Calculated properties

[r2SCAN] epsilon-Bi2O3 (Pccn): unit-cell volume (20 atoms) = 363.8 Å³, volume per atom = 18.19 Å³
[r2SCAN] ZrNi₇ (P6̄m2): unit-cell volume = 93.59 Å³, number of formula units Z = 1
[r2SCAN+rVV10] Sn₂Se₃S (Pmn2₁): unit-cell volume = 306.2 Å³, number of formula units Z = 2, volume per atom = 25.52 Å³
[r2SCAN+U] tetragonal cupric chromite (I4₁/amd): unit-cell volume = 284.5 Å³, number of formula units Z = 4, volume per atom = 10.16 Å³
[PBE] Ti₂NCl₂ MXene: unit-cell volume = 86.50 Å³, number of formula units Z = 1, volume per atom = 17.30 Å³
[r2SCAN] HfNiRh4Zn2 (P4/mmm): unit-cell volume (Z = 1) = 111.8 Å³
[HSE06+D3] BTe (P3̄m1): unit-cell volume = 78.60 Å³, number of atoms in the cell = 4
[MACE-MPA-0 (machine-learned potential)] ScMn2 (P63/mmc): unit-cell volume (Z = 4) = 169.6 Å³, volume per atom = 14.13 Å³
[rVV10] C₁₈H₁₀Cl₂O₂Te₂ (P2₁/c): unit-cell volume = 821.3 Å³, number of formula units Z = 2
[HSE06] ZnSe (zinc monoselenide) (Cmc2₁): unit-cell volume (Z = 4) = 185.5 Å³
[HSE06] Cu₄Zn₃ (Immm): unit-cell volume (Z = 2) = 180.5 Å³
[r2SCAN] Al₅As₂PSe₃ (Pmm2): unit-cell volume (11 atoms) = 259.5 Å³
[r2SCAN] B2 sodium iodide: unit-cell volume (2 atoms) = 65.71 Å³
[r2SCAN] ThGeO₄ (thorium orthogermanate) (I4₁/a): unit-cell volume = 306.5 Å³, number of formula units Z = 4
[PET-OMat-S (machine-learned potential)] LiInTe₂ (lithium indium ditelluride) (P3m1): unit-cell volume = 122.7 Å³, number of atoms in the cell = 4
[LDA] Sc4CoCu3 (P4/mmm): unit-cell volume (8 atoms) = 123.2 Å³, volume per atom = 15.39 Å³
[PBEsol] HfSiC₂ (Cm): unit-cell volume = 406.6 Å³, number of formula units Z = 8
[r2SCAN0] fcc elemental rhodium: unit-cell volume = 53.36 Å³, number of atoms in the cell = 4
[PET-MAD-S 1.6 (machine-learned potential)] MgIn₂Se₄ (magnesium indium selenide) (P4̄2m): unit-cell volume (Z = 1) = 200.7 Å³
[rVV10] TiZrPbSe₆ (R3): unit-cell volume (hexagonal axes) = 703.5 Å³, number of formula units Z = 3
[MACE-MPA-0 (machine-learned potential)] CaCo₂SiGa (I4mm): unit-cell volume (10 atoms) = 159.1 Å³, volume per atom = 15.91 Å³
[PBE] Co (cobalt metal) (I4/mmm): unit-cell volume = 22.08 Å³, number of atoms in the cell = 2
[r2SCAN] Al₂Te₃ (dialuminum tritelluride) (I4₁md): unit-cell volume = 717.6 Å³, number of atoms in the cell = 20
[r2SCAN+rVV10] Pd2RhTe6 (C2/m): unit-cell volume = 441.9 Å³, number of atoms in the cell = 18